Calculated properties

When In2Ga in I4/mcm is calculated with r²SCAN, the imaginary part of the interband dielectric function at 0.5 eV is 155, the imaginary part of the interband dielectric function at 0.75 eV is 118, the imaginary part of the interband dielectric function at 1 eV is 74, the imaginary part of the interband dielectric function at 1.25 eV is 54, the imaginary part of the interband dielectric function at 1.5 eV is 39 and the imaginary part of the interband dielectric function at 2 eV is 18.
We ran r²SCAN on ZrTa2P in Cmcm and found that its imaginary part of the interband dielectric function at 0.5 eV is 36, its imaginary part of the interband dielectric function at 0.75 eV is 35, its imaginary part of the interband dielectric function at 1 eV is 32, its imaginary part of the interband dielectric function at 1.25 eV is 30, its imaginary part of the interband dielectric function at 1.5 eV is 28 and its imaginary part of the interband dielectric function at 2 eV is 22.
When HfCu3 in Pmmn is calculated with r²SCAN, the imaginary part of the interband dielectric function at 3 eV is 14 and the imaginary part of the interband dielectric function at 5 eV is 9.9.
When Mg2Pd4Cu3 in C2/m is calculated with r²SCAN, the imaginary part of the interband dielectric function at 0.5 eV is 71, the imaginary part of the interband dielectric function at 0.75 eV is 28, the imaginary part of the interband dielectric function at 1 eV is 22, the imaginary part of the interband dielectric function at 1.25 eV is 19, the imaginary part of the interband dielectric function at 1.5 eV is 18 and the imaginary part of the interband dielectric function at 2 eV is 14.
When CaLaAu2 in Fm-3m is calculated with r²SCAN, the imaginary part of the interband dielectric function at 3 eV is 4.2 and the imaginary part of the interband dielectric function at 5 eV is 6.9.
When FeCo3 in Pm-3m is calculated with r²SCAN, the imaginary part of the interband dielectric function at 0.5 eV is 29, the imaginary part of the interband dielectric function at 0.75 eV is 35, the imaginary part of the interband dielectric function at 1 eV is 32, the imaginary part of the interband dielectric function at 1.25 eV is 26, the imaginary part of the interband dielectric function at 1.5 eV is 25 and the imaginary part of the interband dielectric function at 2 eV is 21.
When Ta5WAs2 in Immm is calculated with r²SCAN, the imaginary part of the interband dielectric function at 0.5 eV is 51, the imaginary part of the interband dielectric function at 0.75 eV is 37, the imaginary part of the interband dielectric function at 1 eV is 30, the imaginary part of the interband dielectric function at 1.25 eV is 28, the imaginary part of the interband dielectric function at 1.5 eV is 32 and the imaginary part of the interband dielectric function at 2 eV is 25.
We ran r²SCAN on Sc2Ni5AlB2 in P4/mbm and found that its imaginary part of the interband dielectric function at 3 eV is 13 and its imaginary part of the interband dielectric function at 5 eV is 9.8.
We ran r²SCAN on TiCo4Pt in F-43m and found that its imaginary part of the interband dielectric function at 0.5 eV is 85, its imaginary part of the interband dielectric function at 0.75 eV is 67, its imaginary part of the interband dielectric function at 1 eV is 66, its imaginary part of the interband dielectric function at 1.25 eV is 48, its imaginary part of the interband dielectric function at 1.5 eV is 35 and its imaginary part of the interband dielectric function at 2 eV is 22.
We ran r²SCAN on ZrZnIn in Amm2 and found that its imaginary part of the interband dielectric function at 0.5 eV is 46, its imaginary part of the interband dielectric function at 0.75 eV is 43, its imaginary part of the interband dielectric function at 1 eV is 32, its imaginary part of the interband dielectric function at 1.25 eV is 24, its imaginary part of the interband dielectric function at 1.5 eV is 20 and its imaginary part of the interband dielectric function at 2 eV is 16.
We ran r²SCAN on Sc2MgAg6 in C2/m and found that its imaginary part of the interband dielectric function at 3 eV is 11 and its imaginary part of the interband dielectric function at 5 eV is 5.3.
We ran r²SCAN on ScRh2Si3 in I4/mmm and found that its imaginary part of the interband dielectric function at 3 eV is 12 and its imaginary part of the interband dielectric function at 5 eV is 9.4.
We ran r2SCAN+rVV10 on La6MgTe8 in Fm-3m and found that its imaginary part of the interband dielectric function at 0.5 eV is 1.3, its imaginary part of the interband dielectric function at 0.75 eV is 1.0, its imaginary part of the interband dielectric function at 1 eV is 1.8, its imaginary part of the interband dielectric function at 1.25 eV is 3.4, its imaginary part of the interband dielectric function at 1.5 eV is 2.5 and its imaginary part of the interband dielectric function at 2 eV is 2.4.
We ran r²SCAN on Ca4RuIn in C2/c and found that its imaginary part of the interband dielectric function at 0.5 eV is 41, its imaginary part of the interband dielectric function at 0.75 eV is 36, its imaginary part of the interband dielectric function at 1 eV is 36, its imaginary part of the interband dielectric function at 1.25 eV is 30, its imaginary part of the interband dielectric function at 1.5 eV is 22 and its imaginary part of the interband dielectric function at 2 eV is 14.
When Y6Rh2Al in Immm is calculated with r²SCAN, the imaginary part of the interband dielectric function at 3 eV is 11 and the imaginary part of the interband dielectric function at 5 eV is 5.8.
We ran r²SCAN on ZrTi3N4 in Cmmm and found that its imaginary part of the interband dielectric function at 0.5 eV is 37, its imaginary part of the interband dielectric function at 0.75 eV is 9.3, its imaginary part of the interband dielectric function at 1 eV is 5.0, its imaginary part of the interband dielectric function at 1.25 eV is 4.0, its imaginary part of the interband dielectric function at 1.5 eV is 2.7 and its imaginary part of the interband dielectric function at 2 eV is 1.8.
We ran r²SCAN on CaCo2SiC in Cmcm and found that its imaginary part of the interband dielectric function at 3 eV is 13 and its imaginary part of the interband dielectric function at 5 eV is 5.2.
We ran r²SCAN on Ti8C3As2N3 in P-3m1 and found that its imaginary part of the interband dielectric function at 0.5 eV is 90, its imaginary part of the interband dielectric function at 0.75 eV is 58, its imaginary part of the interband dielectric function at 1 eV is 48, its imaginary part of the interband dielectric function at 1.25 eV is 40, its imaginary part of the interband dielectric function at 1.5 eV is 27 and its imaginary part of the interband dielectric function at 2 eV is 17.
When Sc4IrPt3 in Pmmm is calculated with r²SCAN, the imaginary part of the interband dielectric function at 3 eV is 3.9 and the imaginary part of the interband dielectric function at 5 eV is 18.
When Ca6MgAg5 in P2/m is calculated with r²SCAN, the imaginary part of the interband dielectric function at 3 eV is 4.4 and the imaginary part of the interband dielectric function at 5 eV is 2.9.
When Ti5Fe4In in P4/mmm is calculated with r²SCAN, the imaginary part of the interband dielectric function at 3 eV is 18 and the imaginary part of the interband dielectric function at 5 eV is 10.
When Sc4C2SbTe in P-6m2 is calculated with r²SCAN, the imaginary part of the interband dielectric function at 0.5 eV is 19, the imaginary part of the interband dielectric function at 0.75 eV is 43, the imaginary part of the interband dielectric function at 1 eV is 23, the imaginary part of the interband dielectric function at 1.25 eV is 13, the imaginary part of the interband dielectric function at 1.5 eV is 9.5 and the imaginary part of the interband dielectric function at 2 eV is 13.
When CaNiGa5 in P4/mmm is calculated with r²SCAN, the imaginary part of the interband dielectric function at 3 eV is 16 and the imaginary part of the interband dielectric function at 5 eV is 5.2.
We ran r²SCAN on Rh2TaSi in I4/mmm and found that its imaginary part of the interband dielectric function at 3 eV is 22 and its imaginary part of the interband dielectric function at 5 eV is 16.